## tetragonal CuPt4 (space group I4/m)
DFT-HSE06 results
unit cell volume (10 atoms): 145.9 Å³

## hexagonal BaIn9Zn2 (space group P6/mmm)
DFT-r2SCAN results
volume of the conventional unit cell: 322.2 Å³
number of formula units Z: 1

## orthorhombic AlB10N12Sc (space group Imm2)
PBE+D3(BJ) results
cell volume V: 455.2 Å³
number of atoms in the cell: 48

## trigonal N4O2Ti9 (space group P-3c1)
DFT-r2SCAN results
cell volume (30 atoms): 333.6 Å³